Computed values

Calculations on the 121Sb nuclear gamma resonance (NGR) spectrum of RhBa5Sb2 (Pbam) with r2SCAN+rVV10 yield a Sb isomer shift relative to InSb of 1.18 mm/s, a quadrupolar coupling constant at the Sb nucleus of -2.14 mm/s, a principal component of the electric field gradient at the antimony site of 4.89 ×10²¹ V/m² and a (V_xx − V_yy)/V_zz at the Sb site of 0.09. With r2SCAN, we obtain for Sn5GaAu4 (Immm) a bulk elastic modulus of 67 GPa. Calculations on Al3InN4 (P3m1) (at 8 GPa) with MS2 yield a theoretical bandgap energy of 1.6 eV. Calculations on CrFe2Ge (F-43m) with r2SCAN yield a D(E_F) of 0.34 per eV per atom.